Q: What does r²SCAN give for tetragonal germanium(IV) sulfide (GeS2) (P42/mnm, #136)?
A: The unit cell volume is 120.9 Å³ and the number of formula units Z is 2.

Task: estimate the PET-OMat-S (machine-learned potential) result for tetragonal LiAgSnSb2 (lithium silver tin antimonide) (P-4m2, #115).
Answer: unit cell volume 142.2 Å³ and number of formula units Z 1